Computed values

| formula | space group | method | remark | result |
|---|---|---|---|---|
| BeSiAsP | No. 24 | r2SCAN | - | principal EFG component Vzz at the As site -16.7 ×10²¹ V/m²; electric field gradient asymmetry η at the arsenic nucleus 0.73; size of the As NMR quadrupolar coupling CQ 126 MHz; highest NQR transition frequency for As 68.3 MHz; principal EFG component Vzz at the P site -6.82 ×10²¹ V/m²; electric field gradient asymmetry η at the phosphorus nucleus 0.76 |
| MnZnBaSe₃ | No. 63 | r2SCAN+rVV10 | - | magnetic ordering temperature in the mean-field approximation 81 K; Weiss temperature -75 K |
| LiCrGe2O6 | P21/c | r2SCAN+D4 | in its own antiferromagnetic order | magnetic moment 0.00 Bohr magnetons per atom |
| Y2Zn2Si3 | Cmcm | r2SCAN | - | real permittivity ε′ at 633 nm 0.01; imaginary dielectric function ε2(633 nm) 24 |